We ran PBEsol on NiScP (Pnma, No. 62) and found that its unit cell volume (Z = 4) is 162.2 Å³ and its volume per atom is 13.52 Å³.